DFT results

Ag2 In2 S3 Te1 (C2)
functional: HSE06@PBE
calculated band gap: 1.23 eV

Al3 As2 In2 P3 (R3m)
functional: LDA
remark: doubtful: it includes the strain energy of another functional's geometry
energy of formation: -0.39 eV per atom

calcium yttrium oxide CaY2O4 (Fd-3m)
functional: DD-r²SCANH with spin-orbit coupling
calculated band gap: 7.16 eV

double perovskite Ca2InTaO6
functional: r²SCAN
mean electron mass: 0.84 electron masses